DFT results

| formula | space group | theory | cell volume V (Z = 2) [Å³] | volume per atom [Å³] |
|---|---|---|---|---|
| Ag₂Cu₇O₈ | C2/m | DFT (r2SCAN) | 389.0 | 11.44 |